First-principles data

crystal, space group, functional, result
Sr2HfSiO6, Fm-3m, HSE06 hybrid DFT, computed electronic band gap 5.99 eV
Sr₂CoFeO₆, I4/mmm, r2SCAN+U, mass per unit volume 5.62 g/cc; DOS(EF) 0.116 per eV per atom